DFT results

formula; space group; method; result
cubic AuGaLi; #216; r2SCAN; "unit cell volume 220.2 Å³; number of formula units Z 4"
monoclinic S4Se2Sn3; #12; PBE+D3(BJ); unit cell volume (18 atoms) 424.7 Å³
hexagonal BiCa2Li2Sb; #187; SevenNet-l3i5 (machine-learned potential); "volume of the conventional unit cell 153.3 Å³; number of formula units Z 1"
orthorhombic CsPbSb; #36; r2SCAN; cell volume (Z = 4) 526.3 Å³